Calculated properties

Mg6Ni5Rh (space group Cmmm); r²SCAN; Ni 3d partial density of states at the Fermi level per eV per Ni atom 0.35; Rh 4d partial density of states at the Fermi level per eV per Rh atom 0.21
PS2Sc6 (space group C2/m); r²SCAN; Sc 3d partial density of states at the Fermi level per eV per Sc atom 0.76; P 3p partial density of states at the Fermi level per eV per P atom 0.056; S 3p partial density of states at the Fermi level per eV per S atom 0.034
Ag4Au7Ga (space group P-1); r²SCAN; Ag 4d partial density of states at the Fermi level per eV per Ag atom 0.040; Au 5d partial density of states at the Fermi level per eV per Au atom 0.072; Ga 4s partial density of states at the Fermi level per eV per Ga atom 0.070; Ga 4p partial density of states at the Fermi level per eV per Ga atom 0.40
AsAuSc4Se2 (space group P2/m); r²SCAN; Sc 3d partial density of states at the Fermi level per eV per Sc atom 0.89; Au 5d partial density of states at the Fermi level per eV per Au atom 0.054; As 4s partial density of states at the Fermi level per eV per As atom 0.004; As 4p partial density of states at the Fermi level per eV per As atom 0.073; Se 4p partial density of states at the Fermi level per eV per Se atom 0.071
EuMgPd (space group Pnma); r²SCAN; Eu 5d partial density of states at the Fermi level per eV per Eu atom 0.60; Eu 4f partial density of states at the Fermi level per eV per Eu atom 0.49; Pd 4d partial density of states at the Fermi level per eV per Pd atom 0.11
GaIrRhV (space group I-4m2); r²SCAN; V 3d partial density of states at the Fermi level per eV per V atom 1.20; Rh 4d partial density of states at the Fermi level per eV per Rh atom 0.40; Ir 5d partial density of states at the Fermi level per eV per Ir atom 0.31; Ga 4s partial density of states at the Fermi level per eV per Ga atom 0.015; Ga 4p partial density of states at the Fermi level per eV per Ga atom 0.15
In3Mg (space group Pm-3m); r²SCAN; In 5s partial density of states at the Fermi level per eV per In atom 0.11; In 5p partial density of states at the Fermi level per eV per In atom 0.25
Ru5Sc6 (space group Immm); r²SCAN; Sc 3d partial density of states at the Fermi level per eV per Sc atom 0.46; Ru 4d partial density of states at the Fermi level per eV per Ru atom 0.43
U4PSe3 (space group P2/m); r²SCAN; U 6d partial density of states at the Fermi level per eV per U atom 0.30; U 5f partial density of states at the Fermi level per eV per U atom 0.69; P 3p partial density of states at the Fermi level per eV per P atom 0.039; Se 4p partial density of states at the Fermi level per eV per Se atom 0.049
Sr2Pt4AuSn3 (space group P-4m2); r²SCAN; Sr 4d partial density of states at the Fermi level per eV per Sr atom 0.36; Pt 5d partial density of states at the Fermi level per eV per Pt atom 0.31; Au 5d partial density of states at the Fermi level per eV per Au atom 0.12; Sn 5s partial density of states at the Fermi level per eV per Sn atom 0.060; Sn 5p partial density of states at the Fermi level per eV per Sn atom 0.53
ordered Mg0.2Zn0.8Pt (space group P4/mmm); r²SCAN; Pt 5d partial density of states at the Fermi level per eV per Pt atom 0.16; Zn 3d partial density of states at the Fermi level per eV per Zn atom 0.008
Au6BaSn4 (space group P-6); r²SCAN; Ba 5d partial density of states at the Fermi level per eV per Ba atom 0.29; Au 5d partial density of states at the Fermi level per eV per Au atom 0.072; Sn 5s partial density of states at the Fermi level per eV per Sn atom 0.079; Sn 5p partial density of states at the Fermi level per eV per Sn atom 0.41